Formula & Symmetry & Method & Lowest optical phonon at the zone centre (negative if imaginary) [cm⁻¹] \\
\hline
CaBaSb$_2$N$_2$ & P$\bar{4}$m2 & PET-MAD-S 1.6 (machine-learned potential) & -57.05 \\